{"compound": "Cs2LiAlCl6", "space_group": "Fm-3m", "system": "at 1 GPa", "method": "hybrid DFT (HSE06)", "calculated lowest direct band-gap energy E_dir [eV]": 5.449}